[r²SCAN] Ti2Te3 (R-3): width of the magnon spectrum = 205 meV
[LDA] famatinite-type In0.25Ga0.75P, V_In (q = 0) defect, 32 atoms per supercell, pure elements as reference (remark: doubtful: it includes the strain energy of another functional's geometry): E_f = 4.23 eV
[r²SCAN] PdTe (R3m): modulus of rigidity = 31.0 GPa, elastic modulus = 83.3 GPa, transverse contraction ratio = 0.34, mass density = 8.55 g/cc, modulus of hydrostatic compression = 88.5 GPa, universal anisotropy factor A_U = 0.13; vs lab value: PdTe (kotulskite, nickeline type, P63/mmc): density = 9.18 g/cm³
[GGA-PBEsol] CoAgB (P4/nmm): V/N = 11.1 Å^3/atom
[HSE] AgGdBaSeS2 (Cmcm): calculated smallest direct band-gap energy E_g,dir = 2.52 eV
[r²SCAN] Sn6Cu3NiCo2 (R-3), P = 12 GPa: wavenumber of the lowest-lying optical phonon at the Brillouin zone centre (negative if imaginary) = 82.47 cm⁻¹
[r²SCAN] InZrSc (P63/mmc): Sc 3d orbital occupancy per atom = 1.8, centroid of the occupied Sc 3d PDOS (E_F = 0) = -1.28 eV, Zr 4d orbital occupancy per atom = 3.1, centroid of the occupied Zr 4d PDOS (E_F = 0) = -1.26 eV, In 5s orbital occupancy per atom = 1.2, centroid of the occupied In 5s PDOS (E_F = 0) = -5.87 eV
[WC] MnK2GeF6 (R-3), (0001) in-plane biaxial strain of +2%: net magnetic moment μ = 0.50 Bohr magnetons per atom
[r²SCAN+rVV10] (NH4)2PO3F·H2O (P21/c): ΔE_hull = 11 meV/atom, atomization energy per atom = 3.88 eV per atom, mass density = 1.60 g/cc
[r²SCAN] Al2Ni9Si (P4/mmm): Al local moment = -0.03 μB, Si local moment = -0.03 μB
[r²SCAN+rVV10] I2Cl (C2): I 5p orbital occupancy per atom = 4.8, iodine 5p band centre (filled states only, valence band top at zero) = -1.79 eV, Cl 3p orbital occupancy per atom = 5.3, chlorine 3p band centre (filled states only, valence band top at zero) = -2.87 eV
[HSE06+SOC] β-SnSe: Seebeck coefficient S (undoped, DOS scattering, 300 K) = 478 μV/K, Seebeck coefficient S (undoped, DOS scattering, 600 K) = 160 μV/K, Seebeck coefficient S (undoped, DOS scattering, 900 K) = 31 μV/K
[r²SCAN] Sn3Fe (I41/acd): mean Fe Bader volume = 14.1 Å3, mean Sn Bader volume = 25.7 Å3
[r²SCAN+rVV10] Y5Te3 (P63/mcm): bare plasma frequency ω_pl = 2.80 eV, v_F,rms = 4.11 ×10⁵ m/s, bulk resistivity × electron mean free path = 27.8 ×10⁻¹⁶ Ω m², lowest Drude plasma frequency = 2.25 eV, largest principal plasma frequency = 3.67 eV, best-axis ρλ = 17.4 ×10⁻¹⁶ Ω m²
[PET-OMat-S (machine-learned potential)] Ti4W (I4/m) (remark: without LO-TO splitting): highest optical phonon frequency at Γ = 249 cm⁻¹
[r²SCAN+rVV10 with HSE06 band edges] Mg3Sb2 (P-3m1), Cu_Mg defect, 2d (1/3, 2/3, z) with z = 0.37, growth limit where the defect's ΔH_f is lowest: ΔH_f (E_F = E_VBM + E_g/2) = 0.61 eV
[r²SCAN] Mg6AgIn3 (P21/m), (31-1) surface (remark: on (31−1), nearest to Mg): dissociative adsorption barrier of gas-phase H2 (r2SCAN) = 0.805 eV, E_TS(H2 dissociation, r²SCAN) = 0.80 eV
[r²SCAN+U] PtNi6O8 (Fm-3m), temperature: 300 (remark: without scattering by spins): largest eigenvalue of κ_lat (r2SCAN+U, phonon BTE, T = 300 K) = 17.28 W m-1 K-1, directionally averaged isotopically pure lattice thermal conductivity κ_lat at 300 K from the Boltzmann transport equation with r²SCAN+U = 17.51 W m-1 K-1, BTE-calculated LTC along the a axis at 300 K using r2SCAN+U = 17.28 W m-1 K-1, b-axis lattice thermal conductivity κ_l at T = 300 K from Boltzmann transport theory at the r²SCAN+U level = 17.28 W m-1 K-1, lattice thermal conductivity along the c axis at 300 K (BTE, r2SCAN+U) = 17.28 W m-1 K-1
[r²SCAN+rVV10 with HSE06 band edges] I-WCu2S4, N_S defect, growth conditions giving the lowest defect formation energy: formation energy (charge +1, Fermi level at VBM) = 3.09 eV, formation energy (charge 0, Fermi level at VBM) = 2.88 eV, formation energy (charge -1, Fermi level at VBM) = 3.87 eV
[PBEsol+DMFT at 600 K with a fixed double counting, paramagnetic] Sc2VFe3 (P63/mmc), double counting: fixed, bands: pbesol, kelvin: 600: charge gap of the paramagnetic DMFT solution = 0.0 eV, DFT+DMFT mass enhancement factor = 1.89, DMFT-calculated electronic heat capacity coefficient per f.u. = 55.1 mJ/(mol K²), largest long-lived local moment along one axis in paramagnetic DMFT = 0.78 μB, largest single-axis instantaneous local moment from dynamical mean-field theory = 1.99 μB
[r²SCAN+rVV10] VNb2FeSe10 (Pm): net magnetic moment μ = 0.00 Bohr magnetons per atom
[r²SCAN] AuSbAs2 (C2/m) (remark: metallic, and in good metals electrons carry most of the heat): K/μ = 2.06, v_l = 3.72 km/s, transverse speed of sound = 2.02 km/s, Debye velocity = 2.26 km/s, Debye temperature θ_D = 238 K, glass limit of κ_lat = 0.54 W m-1 K-1
[r²SCAN] GeSbTe3, P_Sb defect in a sheet, substitution level 1/8: average DOS within approximately ±0.4 eV of the Fermi level = 0.462 states/eV per atom
[PBE0] monoclinic HfO2 (P21/c), In_Hf–Sn_Hf center: ε(0/−) − E_v = 0.94 eV, ε(−/3−) − E_v = 5.07 eV